First-principles data

Q: What does DFT (r2SCAN) give for Pt₅CaAs (#123)?
A: The Ca 3d partial density of states at the Fermi level per eV per Ca atom is 0.085, the Pt 5d partial density of states at the Fermi level per eV per Pt atom is 0.30, the As 4s partial density of states at the Fermi level per eV per As atom is 0.041 and the As 4p partial density of states at the Fermi level per eV per As atom is 0.15.

Q: What does hybrid DFT (HSE06) give for Sr3TiV2O9 (C2)?
A: The calculated bandgap energy is 1.91 eV.

Task: estimate the DFT (PBEsol) result for TiGeAs (#129).
Answer: bulk elastic modulus 126 GPa

Task: estimate the hybrid DFT (HSE06) result for AuNi₂MnN (#123).
Answer: net magnetization 1.03 Bohr magnetons per atom

Q: What does DFT (r2SCAN) give for V₂TaC (#63)?
A: The twice the first moment of the Eliashberg function α²F(ω) in r2SCAN is 294 meV² and the α²F-weighted log-average phonon energy from r2SCAN is 28.8 meV.

Task: estimate the DFT (r2SCAN) result for IrCoFe₄Si₂ (#115).
Answer: 11 component of the elastic stiffness tensor in Voigt notation 391 GPa, 12 component of the elastic stiffness tensor in Voigt notation 98.5 GPa, 13 component of the elastic stiffness tensor in Voigt notation 194 GPa, 33 component of the elastic stiffness tensor in Voigt notation 286 GPa, 44 component of the elastic stiffness tensor in Voigt notation 142 GPa and 66 component of the elastic stiffness tensor in Voigt notation 54.3 GPa

Q: What does r²SCAN+rVV10 with HSE06 band edges give for a Mg₂SiO₄(100)/TiO₂(100) [P4₂/mnm] heterostructure?
A: The VBM of the film relative to the substrate is -0.766 eV and the CBM of the film relative to the substrate is 2.64 eV.

Task: estimate the r²SCAN+rVV10 result for the (100) surface of (ClF2)(AsF6) (C2/c).
Answer: surface energy γ 0.13 J m-2

Q: What does r²SCAN+rVV10 give for KCs₄H₃F₂ (#71)?
A: The effective mass of electrons is 0.80 m0.

Q: What does rVV10 give for CS₂ (#64) (-2.4% (001) biaxial strain, out-of-plane dimension fixed)?
A: The calculated direct band gap is 2.566 eV.

Experiment gives Al3Tb (hexagonal) a density of 5.124 g/cm³ (X-ray density).
Q: What does DFT (r2SCAN) give for Al₃Tb (#166)?
A: The modulus of rigidity is 66.3 GPa, the Young's modulus is 156 GPa, the Poisson ratio is 0.18, the density is 5.17 g/cm3, the bulk modulus (K) is 80.1 GPa and the universal anisotropy factor A_U is 0.12.

In the lab, Al5Y3O12 (Ia-3d) shows a bulk modulus of 187 GPa (garnet).
Task: estimate the vdW-DF2 result for YAG (Al₅Y₃O₁₂).
Answer: bulk elastic modulus 162 GPa

Q: What does r²SCAN+U give for Be₄CuO₅ (#115)?
A: The volume per atom is 7.6 Å³/atom.

Task: estimate the r²SCAN with HSE06 band edges result for an AuGa/GaSb(001) Schottky junction (remark: this method failed its lab check).
Answer: Schottky barrier to the conduction band 0.43 eV and Schottky barrier to the valence band 0.11 eV

Q: What does DFT (r2SCAN) give for CoBiSb (Pmn21) (remark: metallic, and in good metals electrons carry most of the heat)?
A: The Pugh's ratio B/G is 1.77, the compressional wave velocity is 4.08 km/s, the transverse sound velocity is 2.32 km/s, the mean acoustic wave velocity is 2.58 km/s, the θ_Debye is 276 K and the κ_min is 0.63 W/m·K.

Q: What does hybrid DFT (HSE06) give for TaOF3 (Cmcm)?
A: The high-frequency relative permittivity is 2.94, the refractive index is 1.72, the Δn is 0.227, the sub-bandgap reflectance is 0.069 and the electronic polarizability α_e is 6.00 Å³ per formula unit.